Computed values

Calculations on VFe2Ir5 (Fmm2) with DFT-r2SCAN yield an energy above hull (E_hull) of 107 meV per atom, an atomisation energy per atom of 6.47 eV atom⁻¹, a density of states at the Fermi level of 0.71 per eV per atom, a γ_band of 13.28 mJ/(mol K²), a volumetric mass density of 17.2 g/cm³ and a ΔH_f (incl. SOC) of -0.273 eV atom⁻¹.